| compound | method | remark | p-type SBH [eV] |
|---|---|---|---|
| interface between Hf3Al and a-Al2O3 | r2SCAN with HSE06 band edges | a learned potential made the glass; doubtful | 4.72 |
| AgTi on amorphous SiO2 | r2SCAN with HSE06 band edges | a learned potential made the glass; doubtful | 5.38 |